Computed values

compound & symmetry & functional & remark & result \\
\hline
tetragonal BeZnGe2As4 & #82 & HSE06+SOC & - & a-axis Seebeck coefficient α_a (undoped, T = 600 K) -249 μV/K; a-axis Seebeck coefficient α_a (undoped, T = 900 K) -136 μV/K; intrinsic c-axis thermopower at 600 K -46 μV/K; intrinsic c-axis thermopower at 900 K 20 μV/K \\
monoclinic BiSb7Te12 & #12 & r2SCAN+SOC & The undoped crystal's own electrons and holes change the coefficient by 10 μV/K or more up to 10¹⁸ per cm³ at 300 K, up to 10¹⁹ at 600 K and up to 10²⁰ at 900 K, and the second set's often at heavier doping and lower temperature too. Those values hang on the gap, and on giving electrons and holes the same relaxation time. r2SCAN usually makes a gap too narrow. In the DFT code and without spin-orbit coupling, HSE06 gives these bands a gap of 0.48 eV & S (undoped, third-best conducting axis, 300 K) 287 μV/K; S (undoped, third-best conducting axis, 600 K) 244 μV/K; S (undoped, third-best conducting axis, 900 K) 190 μV/K \\
tetragonal HfTi2Pt4Sb4 (hafnium titanium platinum antimonide) & #121 & r2SCAN+SOC & The undoped crystal's own electrons and holes change the coefficient by 10 μV/K or more up to 10¹⁹ per cm³ at 900 K, and the second set's often at heavier doping and lower temperature too. Those values hang on the gap, and on giving electrons and holes the same relaxation time. HSE06 gives these bands a gap of 1.36 eV & intrinsic thermopower at 600 K 24 μV/K; intrinsic thermopower at 900 K 41 μV/K \\
orthorhombic BaAgAuSe2 (barium silver gold selenide) & #67 & HSE06+SOC & - & intrinsic thermopower at 900 K -43 μV/K \\
BiCuZrS4 & Imma & r2SCAN+SOC & The undoped crystal's own electrons and holes change the coefficient by 10 μV/K or more up to 10¹⁹ per cm³ at 600 K and up to 10²⁰ at 900 K, and the second set's often at heavier doping and lower temperature too. Those values, of which some even have their sign reversed, hang on the gap, and on giving electrons and holes the same relaxation time. r2SCAN usually makes a gap too narrow. HSE06 gives these bands a gap of 0.87 eV & a-axis Seebeck coefficient α_a (undoped, T = 300 K) -288 μV/K; a-axis Seebeck coefficient α_a (undoped, T = 600 K) -224 μV/K; a-axis Seebeck coefficient α_a (undoped, T = 900 K) -236 μV/K; Seebeck tensor component S_bb at 300 K without doping -329 μV/K; Seebeck tensor component S_bb at 600 K without doping -203 μV/K; Seebeck tensor component S_bb at 900 K without doping -185 μV/K \\
Nb2Co2InSb & I-42d & HSE06+SOC & - & intrinsic thermopower at 600 K 234 μV/K; intrinsic thermopower at 900 K 112 μV/K \\
monoclinic Bi3SeS3 & #11 & HSE06+SOC & - & Seebeck coefficient S of the undoped material in its most conductive direction at 300 K -1 μV/K; Seebeck coefficient S of the undoped material in its most conductive direction at 600 K -2 μV/K; Seebeck coefficient S of the undoped material in its most conductive direction at 900 K -6 μV/K; Seebeck coeff. (intrinsic, 2nd most conductive direction, 300 K) -2 μV/K; Seebeck coeff. (intrinsic, 2nd most conductive direction, 600 K) -6 μV/K; Seebeck coeff. (intrinsic, 2nd most conductive direction, 900 K) -10 μV/K \\
orthorhombic Na2AgSb (sodium silver antimonide) & #63 & r2SCAN+SOC & The undoped crystal's own electrons and holes change the coefficient by 10 μV/K or more up to 10¹⁸ per cm³ at 900 K, and the second set's often at heavier doping and lower temperature too. Those values hang on the gap, and on giving electrons and holes the same relaxation time. r2SCAN usually makes a gap too narrow. HSE06 gives these bands a gap of 0.99 eV & a-axis Seebeck coefficient α_a (undoped, T = 600 K) 3 μV/K; a-axis Seebeck coefficient α_a (undoped, T = 900 K) -163 μV/K; Seebeck tensor component S_bb at 600 K without doping -628 μV/K; Seebeck tensor component S_bb at 900 K without doping -343 μV/K; intrinsic c-axis thermopower at 600 K -36 μV/K; intrinsic c-axis thermopower at 900 K -131 μV/K \\
HgZnTe2 & Pmn21 & r2SCAN+SOC & The undoped crystal's own electrons and holes change the coefficient by 10 μV/K or more up to 10¹⁸ per cm³ at 600 K and up to 10¹⁹ at 900 K, and the second set's often at heavier doping and lower temperature too. Those values, of which some even have their sign reversed, hang on the gap, and on giving electrons and holes the same relaxation time. r2SCAN usually makes a gap too narrow. HSE06 gives these bands a gap of 0.72 eV & intrinsic thermopower at 300 K -376 μV/K; intrinsic thermopower at 600 K -228 μV/K; intrinsic thermopower at 900 K -167 μV/K \\
monoclinic Zn2Ge2As3P & #5 & r2SCAN+SOC & The undoped crystal's own electrons and holes change the coefficient by 10 μV/K or more up to 10¹⁸ per cm³ at 900 K, and the second set's often at heavier doping and lower temperature too. Those values hang on the gap, and on giving electrons and holes the same relaxation time. r2SCAN usually makes a gap too narrow. HSE06 gives these bands a gap of 1.30 eV & Seebeck coefficient S of the undoped material in its most conductive direction at 600 K -432 μV/K; Seebeck coefficient S of the undoped material in its most conductive direction at 900 K -273 μV/K; Seebeck coeff. (intrinsic, 2nd most conductive direction, 600 K) -329 μV/K; Seebeck coeff. (intrinsic, 2nd most conductive direction, 900 K) -200 μV/K; S (undoped, third-best conducting axis, 600 K) -412 μV/K; S (undoped, third-best conducting axis, 900 K) -257 μV/K \\
orthorhombic BaSrZnP2 (barium strontium zinc phosphide) & #36 & HSE06+SOC & - & a-axis Seebeck coefficient α_a (undoped, T = 600 K) -476 μV/K; a-axis Seebeck coefficient α_a (undoped, T = 900 K) -382 μV/K; Seebeck tensor component S_bb at 900 K without doping 100 μV/K \\
KMo3S3 & P63/m & r2SCAN+SOC & The undoped crystal's own electrons and holes change the coefficient by 10 μV/K or more up to 10²⁰ per cm³ at 300 K, up to 10²⁰ at 600 K and up to 10²⁰ at 900 K, and the second set's often at heavier doping and lower temperature too. Those values, of which some even have their sign reversed, hang on the overlap, and on giving electrons and holes the same relaxation time. r2SCAN can close a real gap. HSE06 gives these bands no gap & a-axis Seebeck coefficient α_a (undoped, T = 300 K) 26 μV/K; a-axis Seebeck coefficient α_a (undoped, T = 600 K) 7 μV/K; a-axis Seebeck coefficient α_a (undoped, T = 900 K) -123 μV/K; intrinsic c-axis thermopower at 300 K 0 μV/K; intrinsic c-axis thermopower at 600 K -2 μV/K; intrinsic c-axis thermopower at 900 K -3 μV/K \\
ZrSe3 & P21/m & r2SCAN+SOC & The undoped crystal's own electrons and holes change the coefficient by 10 μV/K or more up to 10¹⁸ per cm³ at 600 K and up to 10¹⁹ at 900 K, and the second set's often at heavier doping and lower temperature too. Those values, of which some even have their sign reversed, hang on the gap, and on giving electrons and holes the same relaxation time. r2SCAN usually makes a gap too narrow. HSE06 gives these bands a gap of 0.93 eV & intrinsic thermopower at 300 K -282 μV/K; intrinsic thermopower at 600 K -234 μV/K; intrinsic thermopower at 900 K -214 μV/K \\
rhombohedral ZnIn4P4S & #160 & HSE06+SOC & - & intrinsic thermopower at 900 K -548 μV/K \\
monoclinic LiSbS2 & #15 & r2SCAN+SOC & The undoped crystal's own electrons and holes change the coefficient by 10 μV/K or more up to 10¹⁸ per cm³ at 600 K and up to 10¹⁹ at 900 K, and the second set's often at heavier doping and lower temperature too. Those values hang on the gap, and on giving electrons and holes the same relaxation time. r2SCAN usually makes a gap too narrow. HSE06 gives these bands a gap of 0.92 eV & Seebeck coefficient S of the undoped material in its most conductive direction at 600 K -100 μV/K; Seebeck coefficient S of the undoped material in its most conductive direction at 900 K -106 μV/K; Seebeck coeff. (intrinsic, 2nd most conductive direction, 600 K) -119 μV/K; Seebeck coeff. (intrinsic, 2nd most conductive direction, 900 K) -138 μV/K \\
monoclinic CuSnSbSe3 & #11 & r2SCAN+SOC & The undoped crystal's own electrons and holes change the coefficient by 10 μV/K or more up to 10¹⁹ per cm³ at 600 K and up to 10²⁰ at 900 K, and the second set's often at heavier doping and lower temperature too. Those values, of which some even have their sign reversed, hang on the gap, and on giving electrons and holes the same relaxation time. r2SCAN usually makes a gap too narrow. HSE06 gives these bands a gap of 0.66 eV & S (undoped, third-best conducting axis, 300 K) -173 μV/K; S (undoped, third-best conducting axis, 600 K) -89 μV/K; S (undoped, third-best conducting axis, 900 K) -42 μV/K \\
Cu3AsSe2S2 & C2 & r2SCAN+SOC & The undoped crystal's own electrons and holes change the coefficient by 10 μV/K or more up to 10²¹ per cm³ at 300 K, up to 10²¹ at 600 K and up to 10²¹ at 900 K, and the second set's often at heavier doping and lower temperature too. Those values hang on the overlap, and on giving electrons and holes the same relaxation time. r2SCAN can close a real gap. HSE06 gives these bands a gap of 0.21 eV & intrinsic thermopower at 300 K 29 μV/K; intrinsic thermopower at 600 K 43 μV/K; intrinsic thermopower at 900 K 49 μV/K \\
monoclinic Lu3BiO3 (lutetium bismuth oxide) & #12 & r2SCAN+SOC & The undoped crystal's own electrons and holes change the coefficient by 10 μV/K or more up to 10¹⁸ per cm³ at 300 K, up to 10¹⁹ at 600 K and up to 10²⁰ at 900 K, and the second set's often at heavier doping and lower temperature too. Those values hang on the gap, and on giving electrons and holes the same relaxation time. r2SCAN usually makes a gap too narrow. HSE06 gives these bands a gap of 0.48 eV & Seebeck coefficient S of the undoped material in its most conductive direction at 300 K 505 μV/K; Seebeck coefficient S of the undoped material in its most conductive direction at 600 K 298 μV/K; Seebeck coefficient S of the undoped material in its most conductive direction at 900 K 235 μV/K; Seebeck coeff. (intrinsic, 2nd most conductive direction, 300 K) -178 μV/K; Seebeck coeff. (intrinsic, 2nd most conductive direction, 600 K) -123 μV/K; Seebeck coeff. (intrinsic, 2nd most conductive direction, 900 K) -102 μV/K \\
orthorhombic HfPdSi (hafnium palladium silicide) & #62 & r2SCAN+SOC & The undoped crystal's own electrons and holes change the coefficient by 10 μV/K or more up to 10²⁰ per cm³ at 300 K, up to 10²¹ at 600 K and up to 10²¹ at 900 K, and the second set's often at heavier doping and lower temperature too. Those values, of which some even have their sign reversed, hang on the overlap, and on giving electrons and holes the same relaxation time. HSE06 gives these bands no gap & a-axis Seebeck coefficient α_a (undoped, T = 300 K) 28 μV/K; a-axis Seebeck coefficient α_a (undoped, T = 600 K) 46 μV/K; a-axis Seebeck coefficient α_a (undoped, T = 900 K) 33 μV/K; Seebeck tensor component S_bb at 300 K without doping -19 μV/K; Seebeck tensor component S_bb at 600 K without doping -29 μV/K; Seebeck tensor component S_bb at 900 K without doping -28 μV/K \\
ThAgPO & P4/nmm & r2SCAN+SOC & The undoped crystal's own electrons and holes change the coefficient by 10 μV/K or more up to 10¹⁸ per cm³ at 300 K, up to 10¹⁹ at 600 K and up to 10¹⁹ at 900 K, and the second set's often at heavier doping and lower temperature too. Those values hang on the gap, and on giving electrons and holes the same relaxation time. r2SCAN usually makes a gap too narrow. HSE06 gives these bands a gap of 0.30 eV & intrinsic thermopower at 300 K -34 μV/K; intrinsic thermopower at 600 K -23 μV/K; intrinsic thermopower at 900 K -7 μV/K \\
Rh8Zn5B4 & Cmmm & r2SCAN+SOC & The undoped crystal's own electrons and holes change the coefficient by 10 μV/K or more up to 10²¹ per cm³ at 300 K, up to 10²¹ at 600 K and up to 10²¹ at 900 K, and the second set's often at heavier doping and lower temperature too. Those values hang on the overlap, and on giving electrons and holes the same relaxation time. r2SCAN can close a real gap & intrinsic c-axis thermopower at 300 K 7 μV/K; intrinsic c-axis thermopower at 600 K 15 μV/K; intrinsic c-axis thermopower at 900 K 21 μV/K \\
monoclinic CuSi2P3 & #9 & r2SCAN+SOC & The undoped crystal's own electrons and holes change the coefficient by 10 μV/K or more up to 10¹⁸ per cm³ at 600 K and up to 10¹⁹ at 900 K, and the second set's often at heavier doping and lower temperature too. Those values, of which some even have their sign reversed, hang on the gap, and on giving electrons and holes the same relaxation time. r2SCAN usually makes a gap too narrow. HSE06 gives these bands a gap of 0.98 eV & intrinsic thermopower at 300 K -156 μV/K; intrinsic thermopower at 600 K -103 μV/K; intrinsic thermopower at 900 K -92 μV/K \\
orthorhombic Sc2Pt3Si2 (scandium platinum silicide) & #55 & HSE06+SOC & - & intrinsic thermopower at 300 K 16 μV/K; intrinsic thermopower at 600 K 22 μV/K; intrinsic thermopower at 900 K 21 μV/K \\
monoclinic Na2Zn2O3 (sodium zinc oxide) & #14 & r2SCAN+SOC & - & Seebeck coefficient S of the undoped material in its most conductive direction at 900 K -588 μV/K; Seebeck coeff. (intrinsic, 2nd most conductive direction, 900 K) -646 μV/K; S (undoped, third-best conducting axis, 900 K) -771 μV/K \\
orthorhombic AgBi2InS5 (silver bismuth indium sulfide) & #36 & r2SCAN+SOC & The undoped crystal's own electrons and holes change the coefficient by 10 μV/K or more up to 10¹⁸ per cm³ at 900 K, and the second set's often at heavier doping and lower temperature too. Those values hang on the gap, and on giving electrons and holes the same relaxation time. r2SCAN usually makes a gap too narrow. HSE06 gives these bands a gap of 1.51 eV & a-axis Seebeck coefficient α_a (undoped, T = 600 K) -142 μV/K; a-axis Seebeck coefficient α_a (undoped, T = 900 K) -50 μV/K; Seebeck tensor component S_bb at 600 K without doping -284 μV/K; Seebeck tensor component S_bb at 900 K without doping -287 μV/K; intrinsic c-axis thermopower at 600 K -601 μV/K; intrinsic c-axis thermopower at 900 K -415 μV/K \\
orthorhombic CaSnSeS & #25 & r2SCAN+SOC & The undoped crystal's own electrons and holes change the coefficient by 10 μV/K or more up to 10¹⁸ per cm³ at 300 K, up to 10¹⁹ at 600 K and up to 10¹⁹ at 900 K, and the second set's often at heavier doping and lower temperature too. Those values hang on the gap, and on giving electrons and holes the same relaxation time. r2SCAN usually makes a gap too narrow. HSE06 gives these bands a gap of 0.13 eV & a-axis Seebeck coefficient α_a (undoped, T = 300 K) 6 μV/K; a-axis Seebeck coefficient α_a (undoped, T = 600 K) -17 μV/K; a-axis Seebeck coefficient α_a (undoped, T = 900 K) -39 μV/K; Seebeck tensor component S_bb at 300 K without doping 106 μV/K; Seebeck tensor component S_bb at 600 K without doping 147 μV/K; Seebeck tensor component S_bb at 900 K without doping 158 μV/K \\
PdSb2S4 & P21/c & HSE06+SOC & - & Seebeck coefficient S of the undoped material in its most conductive direction at 900 K 230 μV/K; Seebeck coeff. (intrinsic, 2nd most conductive direction, 900 K) 344 μV/K; S (undoped, third-best conducting axis, 900 K) -371 μV/K \\
monoclinic TlNbOBr4 & #5 & HSE06+SOC & - & intrinsic thermopower at 900 K 184 μV/K \\
Ag2Se & Pnma & r2SCAN+SOC & The undoped crystal's own electrons and holes change the coefficient by 10 μV/K or more up to 10¹⁹ per cm³ at 300 K, up to 10²⁰ at 600 K and up to 10²⁰ at 900 K, and the second set's often at heavier doping and lower temperature too. Those values hang on the gap, and on giving electrons and holes the same relaxation time. r2SCAN usually makes a gap too narrow. HSE06 gives these bands a gap of 0.28 eV & intrinsic thermopower at 300 K 16 μV/K; intrinsic thermopower at 600 K 21 μV/K; intrinsic thermopower at 900 K 15 μV/K \\
hexagonal NaSnP (sodium tin phosphide) & #186 & HSE06+SOC & - & a-axis Seebeck coefficient α_a (undoped, T = 600 K) -852 μV/K; a-axis Seebeck coefficient α_a (undoped, T = 900 K) -588 μV/K; intrinsic c-axis thermopower at 600 K 502 μV/K; intrinsic c-axis thermopower at 900 K 343 μV/K \\
trigonal intermetallic SrMg5Bi4 & #164 & HSE06+SOC & - & intrinsic thermopower at 600 K -85 μV/K; intrinsic thermopower at 900 K -80 μV/K \\
tetragonal intermetallic Hf2ZrNi4Bi4 & #121 & r2SCAN+SOC & The undoped crystal's own electrons and holes change the coefficient by 10 μV/K or more up to 10¹⁸ per cm³ at 600 K and up to 10²⁰ at 900 K, and the second set's often at heavier doping and lower temperature too. Those values, of which some even have their sign reversed, hang on the gap, and on giving electrons and holes the same relaxation time. HSE06 gives these bands a gap of 0.63 eV & intrinsic thermopower at 300 K 85 μV/K; intrinsic thermopower at 600 K -65 μV/K; intrinsic thermopower at 900 K -124 μV/K \\